Simulation summary

r2SCAN shifted to the HSE06 gap predicts that CsK5F6 (C2/m) has a threshold energy for direct absorption of 1 per micrometer of 7.98 eV, a calculated absorption edge offset above E_g of 0.09 eV, a threshold energy for direct absorption of 10 per micrometer of 8.86 eV, a direct absorption coefficient at 589 nm of 0.00 per μm and a maximum theoretical PV efficiency for a 0.5-micrometer-thick absorber (direct absorption only) of 0.0 %.
r2SCAN gives AlMnSi (Pnma) a conduction-band density-of-states effective mass of 2.9 m₀, a conduction band effective density of states N_c at 300 K of 1.2e+20 per cm³, an energy offset of the second conduction band from the first of 0.00 eV, a m_h* of 1.3 m₀, a hole density-of-states effective mass of 3.4 m₀ and a 300 K effective density of valence-band states N_V of 1.6e+20 per cm³.
HSE06+D3 predicts that Ga12PoS11 (P1) has a calculated electronic band gap of 1.65 eV.
r2SCAN+U predicts that Mn3YBa4O12 (R-3m) has an O 2p orbital occupancy per atom of 5.1 and an occupied O 2p band center relative to the Fermi level of -1.93 eV.
r2SCAN gives Al8Ni4Y (I4/mmm) an interband imaginary permittivity ε″ at 3 eV of 17 and an interband imaginary permittivity ε″ at 5 eV of 12.
r2SCAN+rVV10 predicts that the (111) surface of alpha-PbO2-type SnO2 (Pbcn) has a specific surface energy of 1.73 J/m2.
r2SCAN with HSE06 band edges gives a vacancy on the N sublattice (VN) in Hf3O3N2 (Cm) (Wyckoff position 2a (0.16, 0, 0.51)) (remark: further charges may be stable) an unpaired-spin count for q = +3 of 0.00, an unpaired-spin count for q = +2 of 1, an unpaired-spin count for q = +1 of 0.00, an unpaired-spin count for q = 0 of 1, an unpaired-spin count for q = -1 of 2 and an unpaired-spin count for q = -2 of 1.
r2SCAN+rVV10 gives C2H10Cl2N2Pt (P4/mnc) an EFG tensor eigenvalue V_zz for N of -3.48 ×10²¹ V/m², a nitrogen electric field gradient (EFG) asymmetry parameter of 0.68, a N NQCC (absolute value) of 1.72 MHz, a highest pure quadrupole resonance frequency of nitrogen of 1.58 MHz, an EFG tensor eigenvalue V_zz for C of 3.36 ×10²¹ V/m² and a carbon electric field gradient (EFG) asymmetry parameter of 0.01.
r2SCAN with HSE06 band edges gives a Ca2N/6H-SiC(0001) stack (remark: this method failed its lab check) an electron injection barrier of 1.52 eV and a hole injection barrier of 1.38 eV.
SevenNet-0 (machine-learned potential) predicts that Sc2Se3 (Pnma) (+1.5% biaxial strain parallel to (001)) has an E_strained − E_unstrained of 2.449 meV/atom and an average of the two in-plane principal stresses (tension taken as positive) of 1.206 GPa.
r2SCAN gives Ni3Au2In2 (R-3m) an unscreened Drude ħω_p of 5.83 eV, an unscreened plasma energy (minimum over polarisation directions) of 5.72 eV, a lowest volume plasmon energy E_p of 11.41 eV, a −ε′/ε″ (633 nm) of 0.46, a percentage of solar radiation absorbed by an opaque slab of 37 % and a visible light transmittance of a 10 nm film of 37 %.
PBEsol predicts that AuPdV2S4 (P-31m) has an atomic volume of 15.8 Å³/atom.
r2SCAN+U predicts that a neutral vacancy on the In sublattice (VIn) in perovskite CrInO3 (μ_In at the In-rich limit) has a formation energy E_f of 5.91 eV.
r2SCAN+rVV10 predicts that P63/mcm Ti5Si3(10-10) on Fd-3m Gd2Ti2O7(110) has a minimum atom–atom distance between film and substrate of 1.97 Å and an interface dipole Δ of 1.18 eV.
r2SCAN+rVV10 predicts that ThTl2Se3 (C2/m) has a Se 4p orbital occupancy per atom of 4.5 and a centre of gravity of the occupied Se 4p states with respect to the top of the valence band of -1.96 eV.
r2SCAN+rVV10 predicts that GeBr2 (P21/c) has a minimum germanium–bromine bond distance d_min of 2.49 Å.
r2SCAN gives BaCaMgSn2 (I-4m2) a ρ × λ (worst axis) of 122 ×10⁻¹⁶ Ω m².
r2SCAN and r2SCAN+rVV10 gives Ba3Te2Se (P-3m1) an ε(0) of 11.5.
r2SCAN gives delafossite AlCuO2 (R-3m) (evaluated at temperature T = 600 K) a lattice thermal conductivity of 25 W/(m K), a lattice contribution to thermal conductivity in the isotopically pure limit of 25 W/(m K), a lattice thermal conductivity at a crystallite size of 100 nm of 17 W/(m K), a lattice component of thermal diffusivity of 6.6 mm²/s, a C_V/V of 3.79 MJ/(m³ K) and a heat-capacity-weighted anharmonic phonon linewidth as a percentage of frequency of 5.4.
r2SCAN+rVV10 predicts that PuOCl2 (Immm) has an atomic volume of 23.5 Å³/atom.
r2SCAN predicts that Sc2MnRb2S6 (C2/m) has a minimum manganese–sulfur bond distance d_min of 2.40 Å, a minimum scandium–sulfur bond distance d_min of 2.58 Å and a minimum rubidium–sulfur bond distance d_min of 3.27 Å.
r2SCAN predicts that InNbO4 (Pnc2) has a formation energy of -2.49 eV per atom.
r2SCAN+rVV10 predicts that beta-FeSe (P4/nmm) has a temperature derivative of thermal pressure in the a direction at 300 K of 1.5 MPa/K, a compressive thermal stress along b per unit temperature rise in a fixed cell at 300 K of 1.5 MPa/K and a c-axis thermal pressure coefficient at 300 K of 0.87 MPa/K.
r2SCAN predicts that TaTi4Mg10CO9N5 (P3m1) has a net magnetization of 0.00 μB per atom.
r2SCAN+SOC gives the (110) AlMoTaTi surface (P4mm) (d_slab = 4.6 Å) a vacuum work function of 4.93 eV.
r2SCAN predicts that SiO2–SrO glass (90 mol% SiO2, 10 mol% SrO) (remark: a learned potential made the glass) has a static relative permittivity ε_r of 4.687.
r2SCAN gives Pt2Sr3Ge2 (Immm) a DOS at the Fermi level of 0.66 per eV per atom.
PBEsol gives Cd2Ag3CuGe2S2Te6 (P1) (under 4 GPa) (remark: doubtful: this method may have relaxed the cell to another structure than the given one) an average electron effective mass of 0.35 m₀.
r2SCAN+D3(BJ) predicts that the (100) Rh2CaGeP surface (I4mm) (d_slab = 4.0 Å) has a specific surface energy of 1.68 J/m2.
r2SCAN+rVV10 with HSE06 band edges gives Mg on In's site in In2Se2S (I41md) (in the growth that favours it most) (remark: further charges may be stable) a formation energy with the Fermi level at midgap of 0.96 eV.
r2SCAN predicts that Pd7V3 (C2/m) has a single-crystal elastic constant C11 of 284 GPa, a single-crystal elastic constant C12 of 146 GPa, a single-crystal elastic constant C13 of 95.0 GPa, a single-crystal elastic constant C22 of 233 GPa, a single-crystal elastic constant C23 of 141 GPa and a single-crystal elastic constant C33 of 298 GPa.
r2SCAN predicts that Zr6ZnGa5 (Immm) has a ρ × λ (worst axis) of 17.4 ×10⁻¹⁶ Ω m².